Simulation summary

Al10Cu3PtRh in Pm was studied in DFT (PBEsol), where its conventional cell volume (Z = 1) equals 245.7 Å³.

Within DFT (PBE), Si6CSn3Ge2 in Cm is found to have a volume of the conventional unit cell (Z = 2) of 504.3 Å³.